* HfBaSe3 (Cmc21): r²SCAN+rVV10 total moment μ_tot 0.00 μB per formula unit
* Rh2EuGe2 (I4/mmm): r²SCAN total moment μ_tot 6.98 μB per formula unit
* Ba4NiAgO8 (Cmmm): HSE06 total moment μ_tot 0.25 μB per formula unit
* Au4TiLa2O2 (Ccce): r²SCAN total moment μ_tot 0.00 μB per formula unit
* InTlP2 (I-42d): r²SCAN total moment μ_tot 0.00 μB per formula unit
* RuCo (R-3m): vdW-DF (remark: not the ground state) total moment μ_tot 0.88 μB per formula unit
* Ca6Lu4CoNi15GaSi3 (P-1): r²SCAN (remark: the magnetic order is undecided) total moment μ_tot 0.73 μB per formula unit
* Sb2FeGaO6 (R3): PBEsol+U (remark: another spin order may be lower) total moment μ_tot 5.0 μB per formula unit